formula	functional	result
Fd-3m ZnGa2O4(100) with a Pm-3m YPd3(100) overlayer	r2SCAN+rVV10	shortest film–substrate distance 2.31 Å; interface dipole Δ -1.31 eV
Fm-3m PbSe(110) with a Fm-3m NiSi2(110) overlayer	r2SCAN+rVV10	shortest film–substrate distance 2.44 Å
F-43m SiC(110) with an Im-3m Fe(110) overlayer	r2SCAN+rVV10	shortest film–substrate distance 1.95 Å; interface dipole Δ -0.10 eV
P4/mmm TiAl(101) on F-43m BeS(110)	r2SCAN+rVV10	shortest film–substrate distance 2.42 Å; interface dipole Δ 0.23 eV
I41/amd YSi2(001) on P63mc CdS(10-10)	r2SCAN+rVV10	shortest film–substrate distance 2.67 Å; interface dipole Δ -0.63 eV
F-43m InAs(100) with a F-43m CuI(100) overlayer, coincidence cell 3	r2SCAN+rVV10	shortest cross-interface distance d_min 2.31 Å
P-421c Pd4S(100) on Cm AlGa3N4(010) [wurtzite (11-20)]	r2SCAN+rVV10	shortest film–substrate distance 2.07 Å; interface dipole Δ -0.27 eV
I-42m Cu2CdSnTe4(001) with a P21/c Co2Al9(001) overlayer	r2SCAN+rVV10	shortest film–substrate distance 2.44 Å; interface dipole Δ -0.338 eV
Im-3m W(110) with a P-6m2 WN(10-12) overlayer, coincidence cell 3	r2SCAN+rVV10	shortest film–substrate distance 2.51 Å
I41/a CaMoO4(101) with a Pmmn Cu3Al(001) overlayer	r2SCAN+rVV10	shortest film–substrate distance 1.87 Å; interface dipole Δ 1.76 eV
Pnma GdGaO3(001) with a P-43m Cu3NbS4(110) overlayer	r2SCAN+rVV10	shortest film–substrate distance 1.91 Å
P63mc InN(10-10) with a Pm-3m LuMg(100) overlayer	r2SCAN+rVV10	shortest film–substrate distance 2.28 Å; interface dipole Δ -0.85 eV
Pnnm Bi2O2S(021) with a Fm-3m Ca(111) overlayer	r2SCAN+rVV10	shortest film–substrate distance 2.17 Å
Fm-3m HfO2(111) with a P21/m MoTe2(001) overlayer	r2SCAN+rVV10	shortest film–substrate distance 3.27 Å; interface dipole Δ -0.39 eV
Fm-3m CaS(100) with a Pm-3m NbRh3(100) overlayer	r2SCAN+rVV10	shortest film–substrate distance 2.57 Å; interface dipole Δ 1.75 eV
Fm-3m TaN(100) with an I41md NbAs(001) overlayer	r2SCAN+rVV10	shortest film–substrate distance 2.23 Å
F-43m SiC(100) with a Fm-3m MgO(100) overlayer, coincidence cell 2	r2SCAN+rVV10	shortest film–substrate distance 1.75 Å
Cmc21 BaZnF4(010) with a P-6m2 WN(10-12) overlayer	r2SCAN+rVV10	shortest film–substrate distance 2.13 Å; interface dipole Δ 1.57 eV
I41/amd BaCu2O2(001) with a Pm-3m YMg(100) overlayer	r2SCAN+rVV10	shortest film–substrate distance 2.07 Å; interface dipole Δ 1.49 eV
Fm-3m YH2(110) on F-43m CdS(110)	r2SCAN+rVV10	shortest film–substrate distance 2.63 Å; interface dipole Δ -2.87 eV
P-3m1 Pr2O2Se(0001) with a P42/mnm RuO2(101) overlayer, coincidence cell 2	r2SCAN+rVV10	shortest film–substrate distance 1.96 Å; interface dipole Δ 1.52 eV
Im-3m K(111) on R-3 SbI3(0001)	r2SCAN+rVV10	shortest film–substrate distance 3.23 Å; interface dipole Δ -1.88 eV
I4mm BaSrTi2O6(100) [perovskite (110)] with a Fm-3m InTe(110) overlayer	r2SCAN+rVV10	shortest film–substrate distance 2.11 Å; interface dipole Δ 0.62 eV
Fd-3m Si(111) with a Fdd2 PdF4(110) overlayer	r2SCAN+rVV10	shortest film–substrate distance 1.59 Å